Simulation summary

Crystal  Space group  Method  Result
CaF6Pd  Fm-3m  PET-OMat-S (machine-learned potential)  conventional cell volume 587.4 Å³; number of formula units Z 4
SrCaSnGeSe4  P-1  DFT-r2SCAN  unit cell volume 666.7 Å³; number of atoms in the cell 24
KTlUBr6  P-31c  r²SCAN+U  unit cell volume (Z = 2) 730.4 Å³
Y2PSb  P4/mmm  TM  cell volume 103.2 Å³; number of formula units Z 1
Ti4Ta5C8O2  P-3m1  r²SCAN+rVV10  unit cell volume 210.9 Å³; number of atoms in the cell 19; volume per atom 11.10 Å³
LiBaNb2O6  P4/mmm  MS0  cell volume 129.8 Å³; number of formula units Z 1
HgTe2Zn  R3m  DFT-PBEsol  cell volume (hexagonal axes) 372.6 Å³; number of formula units Z 3
GeNi3Pt3Si2  Pm  MACE-MPA-0 (machine-learned potential)  unit cell volume (Z = 1) 120.9 Å³
O6RhSr2Ta  P2_1/c  r²SCAN+rVV10  volume of the conventional unit cell (20 atoms) 248.0 Å³; volume per atom 12.40 Å³
K2Pd2PtTe4  C2/m  PET-OMAD-S (machine-learned potential)  conventional cell volume (Z = 2) 530.1 Å³; volume per atom 29.45 Å³
AsCaPPd2  P4mm  DFT-PBE  cell volume 92.20 Å³; number of formula units Z 1
MgCdSi2Sb3P  P1  PET-OMat-S (machine-learned potential)  unit cell volume 226.3 Å³; number of formula units Z 1